DFT results

Ca2Os2Ge2C [C2/m, No. 12] by r2SCAN meta-GGA => reflectance at 450 nm 42 %, reflectance at 550 nm 40 %, reflectance at 633 nm 36 %, reflectance at 650 nm 36 %
HfFeGa5 [P4/mmm, No. 123] by r2SCAN meta-GGA => magnetic moment 0.0 Bohr magnetons per atom
Ba3Ag2Zn2Sb4 [P-3m1, No. 164] by r²SCAN+rVV10 => reflectance at 450 nm 44 %, reflectance at 550 nm 47 %, reflectance at 633 nm 48 %, reflectance at 650 nm 48 %
Mg2NiAg3 [R-3m, No. 166] by TM => enthalpy of formation 0.0 eV atom⁻¹
Lu6Ge4O17(10-1) surface [P2/c, No. 13], O termination above Ge and Lu, from the bulk band edges by r2SCAN meta-GGA => surface electron affinity (EA) 2.9 eV
FrCuPuS3 [Cmcm, No. 63] by r²SCAN+rVV10 => a-axis electron effective mass 4.0 m0, me*[001] 7.1 m0
Li4Sr4Sb3As [Pm, No. 6] by r²SCANh => average volume per atom 26 Å³ per atom
Na2B2O4(OH)4·6H2O [P-1, No. 2], free carriers (electrons) by HSE06 with spin–orbit coupling => thermopower S with 1e+18 carriers/cm³ at 600 K -678 μV K⁻¹, thermopower S with 1e+19 carriers/cm³ at 600 K -480 μV K⁻¹, thermopower S with 1e+20 carriers/cm³ at 600 K -284 μV K⁻¹, thermopower S with 1e+21 carriers/cm³ at 600 K -106 μV K⁻¹
NaSi2N3 [Cmc2_1, No. 36] by G0W0@r²SCAN => calculated G₀W₀ quasiparticle gap to which the spectrum is aligned 6.56 eV, calculated Eg^QP (G₀W₀) 6.56 eV
SrPt2In5 [Immm, No. 71] by r2SCAN meta-GGA => enthalpy of formation -0.6 eV atom⁻¹
ScInN2 [R-3m, No. 166], at 4 GPa by DFT (PBEsol) => calculated Eg (direct) 2.754 eV
V4N [P3121], (01-17) surface by r2SCAN meta-GGA => surface energy γ 2.2 J m⁻²
InSn2Bi [I-42d, No. 122] by r²SCAN+rVV10 => elastic constant C11 53.3 GPa, elastic constant C12 32.7 GPa, elastic constant C13 31.8 GPa, elastic constant C33 55.1 GPa, elastic constant C44 20.9 GPa, elastic constant C66 21.7 GPa
Nb3W(PO4)6 [R3, No. 146] by r²SCAN+U => E above hull 0.0 meV per atom, calculated density 3.52 g cm⁻³
C15H16Br2Cl2O4V [P2/c, No. 13] by r²SCAN+rVV10 => E above hull 239 meV per atom, atomisation energy per atom 4.70 eV atom⁻¹, calculated density 2.10 g cm⁻³
Fe3Ni12Pt [P4/mmm, No. 123] by r2SCAN meta-GGA => mean Bader atomic volume of iron 10.2 Å³, mean Bader atomic volume of nickel 10.9 Å³, mean Bader atomic volume of platinum 16.4 Å³
TiPt2Al, (110)-oriented film, about 8 Å thick, with In for the outermost Al by r2SCAN meta-GGA => density of electronic states g(E) within roughly 0.2 eV on either side of the Fermi level 0.570 states/eV per atom, near-EF spin polarization 8.56 %, maximum spin magnetic moment on a single atom 0.701 Bohr magnetons
CaGeTe2 [Pm, No. 6] by HSE06, of the electrons alone, at long wavelengths => birefringence Δn 0.682, refraction index 3.383
ZnTiN2 [I-42d], at 300 K by r2SCAN meta-GGA => phonon frequency at which cumulative κ_lat reaches 50% of the total 71 cm-1, phonon frequency at which cumulative κ_lat reaches 90% of the total 132 cm-1
V2Se9 [C2/c, No. 15], inner-shell 3d electrons of Se atoms, reference: 2H-NbSe2, in space group 194 by r2SCAN meta-GGA => binding energy below the valence band edge 54.10 eV, ΔBE 1.00 eV, ΔBE (initial-state contribution) 0.69 eV, core-level shift due to final-state effects 0.31 eV
Cu5Ge [Cmmm, No. 65] by r2SCAN meta-GGA => bulk elastic modulus 151 GPa
CuAu2NbTeSe3 [Cm] by HSE06 hybrid DFT => calculated energy band gap 1.6 eV
Hf2W3Os [R-3m] by r2SCAN meta-GGA => calculated density 17.13 g cm⁻³, atomisation energy per atom 7.71 eV atom⁻¹, N(EF) 0.611 per eV per atom
CdSe/In0.75Ga0.25P0.375Sb0.625 heterojunction, coherently strained to (110)-oriented GaSb by HSE06 with spin–orbit coupling => valence band discontinuity ΔEv (positive if higher in CdSe) -1.267 eV, calculated band gap of CdSe 1.389 eV
struvite-(K) (KMgPO4·6H2O) by r²SCAN+rVV10 (remark: has imaginary modes) => largest imaginary phonon frequency -36 cm-1, phonon cut-off frequency ν_max 3528 cm-1, highest LO phonon frequency at Γ 3528 cm-1
Ta2AgZn [Cmm2, No. 35] by r2SCAN meta-GGA => bulk elastic modulus 149 GPa
Cs3Mn2Cl2F5 [I4/mmm, No. 139] by r²SCAN+U => E above hull 54 meV per atom, calculated density 4.35 g cm⁻³
ZrNi4Sn [F-43m, No. 216] by r2SCAN meta-GGA => Sn 5p electron count per atom (filled states) 3.1, Sn 5p-band center vs. EF (occupied states) -4.17 eV
Y2CBr2 [R-3m, No. 166] by r²SCAN+rVV10 => density of states effective mass for electrons 2.5 m0, conduction-band effective DOS at room temperature 1e+20 cm^-3, energy difference between the first and second conduction bands 3.07 eV, hole mass 2.0 m0, DOS effective mass m*_DOS (holes) 5.5 m0, effective density of states at the valence band edge at room temperature 3.2e+20 cm^-3
Pt5PbSi [P4/mmm, No. 123], free carriers (electrons) by r²SCAN with spin–orbit coupling (remark: The undoped crystal's own electrons and holes change the coefficient by 10 μV/K or more up to 10²¹ per cm³ at 300 K, up to 10²¹ at 600 K and up to 10²¹ at 900 K, and the second set's often at heavier doping and lower temperature too. Those values hang on the overlap, and on giving electrons and holes the same relaxation time. HSE06 gives these bands no gap) => thermopower S with 1e+18 carriers/cm³ at 600 K -8 μV K⁻¹, thermopower S with 1e+19 carriers/cm³ at 600 K -8 μV K⁻¹, thermopower S with 1e+20 carriers/cm³ at 600 K -8 μV K⁻¹, thermopower S with 1e+21 carriers/cm³ at 600 K -11 μV K⁻¹
Bi2MgO4 [P4_2/mbc, No. 135] by r2SCAN meta-GGA => mean Bader atomic volume of bismuth 24.3 Å³, mean Bader atomic volume of magnesium 4.7 Å³, mean Bader atomic volume of oxygen 14.9 Å³
SnTaS2 [P6_3/mmc, No. 194] by r2SCAN meta-GGA => NN Ta–S separation 2.47 Å, NN Sn–S separation 2.83 Å